ScHfPt4Ga2 in P-6m2, #187 / DFT (r2SCAN) / V_zz(Sc) -2.41 ×10²¹ V/m² / EFG asymmetry parameter η at the Sc site 0.00 / Sc quadrupolar coupling magnitude 12.8 MHz / frequency of the uppermost Sc NQR line 2.74 MHz / V_zz(Hf) -11.8 ×10²¹ V/m² / EFG asymmetry parameter η at the Hf site 0.00
RhAs2 in P2_1/c, #14 / DFT (r2SCAN) / V_zz(Rh) 6.14 ×10²¹ V/m² / EFG asymmetry parameter η at the Rh site 0.88